Computed values

Q: What does HSE06 give for Al$_{5}$AgSeS$_{7}$ (space group R3m)?
A: The calculated energy gap is 2.4 eV.

Task: estimate the r2SCAN with HSE06 band edges result for a Ni-on-Zn substitution (Ni$_\text{Zn}$) in AgZn$_{2}$AlS$_{4}$ (space group I-42m).
Answer: zero-phonon transition energy for hole capture by the q = -1 defect 2.20 eV, Franck–Condon shift for hole capture at charge -1 0.24 eV, average phonon energy ⟨ħω⟩ for hole trapping at a defect of charge -1 34 meV, lower bound on the Huang–Rhys factor S for hole capture in charge state -1 7.2, classical NMP hole-capture barrier (initial charge state -1) 3.93 eV and peak emission energy E$_{em}$ for hole capture at charge -1 (if radiative) 1.95 eV

Q: What does r2SCAN give for ε-VO(PO$_{4}$) (space group Cc)?
A: The electric field gradient (EFG) V$_{zz}$ at vanadium nuclei is 1.83 ×10²¹ V/m², the (V$_{xx}$ − V$_{yy}$)/V$_{zz}$ at the V site is 0.86, the abs(C$_{Q}$) for V is 2.30 MHz, the maximum vanadium nuclear quadrupole resonance (NQR) frequency is 0.454 MHz, the electric field gradient (EFG) V$_{zz}$ at phosphorus nuclei is -1.24 ×10²¹ V/m² and the (V$_{xx}$ − V$_{yy}$)/V$_{zz}$ at the P site is 0.87.

Q: What does HSE06 give for FeNb$_{2}$O$_{6}$ (space group P4$_{2}$/mnm)?
A: The largest absolute integrated magnetization in any Fe atomic sphere is 3.50 μ_B.
In the lab, FeNb2O6 (Pbcn) shows an ordered moment of 3.87 μB (for Fe, 4.2 K).

Task: estimate the r2SCAN result for Fe$_{10}$ZnAl$_{5}$ (space group I422).
Answer: smallest iron–iron separation d$_{min}$ 2.33 angstrom, nearest-neighbour Zn–Al distance 2.33 angstrom and nearest-neighbour Fe–Al distance 2.42 angstrom

Q: What does r2SCAN+U+rVV10 give for NiNb$_{2}$F$_{12}$ (space group R-3) (remark: the magnetic order is undecided)?
A: The magnetization M is 0.1 μ_B/atom.

Q: What does r2SCAN give for HfTi$_{4}$In (space group Cmmm)?
A: The imaginary part of the interband dielectric function at 0.5 eV is 65, the imaginary part of the interband dielectric function at 0.75 eV is 44, the imaginary part of the interband dielectric function at 1 eV is 39, the imaginary part of the interband dielectric function at 1.25 eV is 39, the imaginary part of the interband dielectric function at 1.5 eV is 32 and the imaginary part of the interband dielectric function at 2 eV is 26.

Q: What does r2SCAN+U give for Li$_{2}$MnF$_{4}$ (space group P4$_{3}$22)?
A: The electron effective mass m* is 0.65 m₀.